Simulation summary

Q: What does AM05 give for Hg4PbSe5 in I-4m2, tetragonal?
A: The unit cell volume is 613.7 Å³, the number of formula units Z is 2 and the volume per atom is 30.68 Å³.

Task: estimate the PET-OMat-S (machine-learned potential) result for VNi2Ru2Si3 in P-4m2.
Answer: unit cell volume 99.16 Å³ and number of formula units Z 1

Q: What does PBEsol give for IrRuSe4 in P2_1/c, monoclinic?
A: The unit cell volume (12 atoms) is 211.0 Å³.

Q: What does PBEsol give for Pb2HfTiO6 in Imm2?
A: The unit cell volume (20 atoms) is 262.2 Å³ and the volume per atom is 13.11 Å³.

Q: What does PBEsol give for Ga6AsP2Sb3 in C2/m?
A: The unit cell volume is 482.8 Å³, the number of atoms in the cell is 24 and the volume per atom is 20.12 Å³.

Task: estimate the HSE06+D3 result for C8F8MgN8S8Sn7 in Cm, monoclinic.
Answer: unit cell volume 1506 Å³ and number of formula units Z 2

Q: What does r²SCAN+rVV10 give for BeI4Sr in I4_1/amd, tetragonal?
A: The unit cell volume is 934.8 Å³, the number of formula units Z is 4 and the volume per atom is 38.95 Å³.

Q: What does PBE+D3(BJ) give for zirconium(III) bromide (ZrBr3) in P6_3/mcm, hexagonal?
A: The unit cell volume (8 atoms) is 241.4 Å³ and the volume per atom is 30.18 Å³.

Task: estimate the AM05 result for InScZr in I4mm, tetragonal.
Answer: unit cell volume (6 atoms) 133.2 Å³ and volume per atom 22.21 Å³

Q: What does r²SCAN+rVV10 give for Br6CsRb2Sb in P2_1/c, monoclinic?
A: The unit cell volume (Z = 2) is 785.2 Å³.

Task: estimate the HSE06 result for M'-gadolinium orthotantalate.
Answer: unit cell volume 151.8 Å³ and number of formula units Z 2

Q: What does RPBE give for potassium wolframate (K2WO4) in C2/m, monoclinic?
A: The unit cell volume is 588.3 Å³ and the number of formula units Z is 4.

Task: estimate the PBEsol result for CdHg3Te4 in P-4m2, tetragonal.
Answer: unit cell volume (8 atoms) 275.6 Å³ and volume per atom 34.45 Å³

Task: estimate the r²SCAN+D3(BJ) result for zinc orthosilicate (Zn2SiO4) in Pbam, orthorhombic.
Answer: unit cell volume (Z = 2) 125.9 Å³

Q: What does PBEsol give for Sc6Se3Te in P2_1/m, monoclinic?
A: The unit cell volume is 430.2 Å³, the number of formula units Z is 2 and the volume per atom is 21.51 Å³.

Task: estimate the PBEsol result for As4Te3 in R-3m.
Answer: unit cell volume (hexagonal axes) 522.0 Å³ and number of formula units Z 3